Simulation summary

compound & space group & method & result \\
\hline
Pb6CdS7 & I4/mmm & PET-OMAD-S (machine-learned potential) & unit cell volume (Z = 2) 700.6 Å³; volume per atom 25.02 Å³ \\
InAgP2Se5S & P1 & r2SCAN+D3(BJ) & unit cell volume (10 atoms) 243.4 Å³ \\
CaY4Ba & P4/mmm & HSEsol & unit cell volume 224.1 Å³; number of formula units Z 1 \\
Ga3AlN3As & P3m1 & MACE-MPA-0 (machine-learned potential) & unit-cell volume 109.3 Å³; number of formula units Z 1 \\
Zr3As & P42/n & r²SCAN & cell volume V 664.6 Å³; number of atoms in the cell 32 \\
Rb2LuScO4 & C2/m & r2SCAN+rVV10 & volume of the conventional unit cell (Z = 2) 245.1 Å³; volume per atom 15.32 Å³ \\
TiSi3 & P21/c & r²SCAN & cell volume V (80 atoms) 1265 Å³ \\
InCuGdO4 & I4mm & PBEsol & cell volume (14 atoms) 168.3 Å³ \\
Ga2AgCuW4 & Pm & HSE06 & cell volume V 124.6 Å³; number of formula units Z 1 \\
CaCo5 & P6/mmm & r²SCAN & volume of the conventional unit cell 84.00 Å³; number of atoms in the cell 6 \\
B19 PtV & Pmma & LDA & unit cell volume 54.10 Å³; number of formula units Z 2 \\
BePd6 & I222 & r²SCAN & volume of the conventional unit cell (Z = 4) 403.2 Å³ \\
RuTh2C2 & I4/mmm & r²SCAN & unit cell volume (Z = 2) 182.9 Å³; volume per atom 18.29 Å³ \\
CSi2 & P3m1 & Tersoff (force field) & unit-cell volume 77.59 Å³; number of formula units Z 2 \\
SnPtCo2 & I-4m2 & r²SCAN & cell volume V 116.2 Å³; number of atoms in the cell 8 \\
Al3GaTe2Se2 & C2 & AM05 & cell volume V (16 atoms) 399.9 Å³ \\
Co4YLu & F-43m & r²SCAN & volume of the unit cell 359.5 Å³; number of atoms in the cell 24; volume per atom 14.98 Å³ \\
PbHgSe2 & P-4m2 & r2SCAN+rVV10+SOC & unit cell volume (Z = 1) 134.5 Å³; volume per atom 33.64 Å³ \\
CoLaN3 & P-1 & r²SCAN & unit cell volume 136.3 Å³; number of formula units Z 2 \\
ScInO3 & R3 & PBE & volume of the conventional unit cell (hexagonal axes) 402.1 Å³; number of formula units Z 6 \\
HgTl2S4 & I-42m & r²SCAN & volume of the conventional unit cell (Z = 2) 376.5 Å³ \\
PtTc3 & Pm-3m & r2SCAN+rVV10 & cell volume V 56.96 Å³; number of formula units Z 1; volume per atom 14.24 Å³ \\
LaSrNO & R3m & MACE-MPA-0+D3(BJ) (machine-learned potential) & unit cell volume (hexagonal axes) 213.7 Å³; number of formula units Z 3 \\
Sc3SrAs3 & C2/m & r²SCAN & cell volume V (56 atoms) 1330 Å³ \\
PtRhV2H & P4/mmm & r²SCAN & cell volume V 57.20 Å³; number of formula units Z 1 \\
BiTeCl & P6_3mc & r2SCAN+rVV10 & cell volume V 198.2 Å³; number of formula units Z 2 \\
CuScS2 & P-42_1m & r²SCAN & unit cell volume (8 atoms) 141.7 Å³; volume per atom 17.71 Å³ \\
Pd6BBi2 & Fm-3m & PBEsol & cell volume V (Z = 4) 580.9 Å³ \\
SnGeS2 & P4/mmm & PET-OMAD-S (machine-learned potential) & unit cell volume (4 atoms) 85.66 Å³; volume per atom 21.42 Å³ \\
ordered W2.5Mo0.5Al & P-4m2 & EAM (force field) & volume of the conventional unit cell 133.9 Å³; number of atoms in the cell 8 \\
AlRbC2O6 & R-3 & LDA & unit cell volume (hexagonal axes, 30 atoms) 347.7 Å³ \\
Ir6CrV & Fm-3m & PBEsol & conventional cell volume 433.9 Å³; number of formula units Z 4; volume per atom 13.56 Å³ \\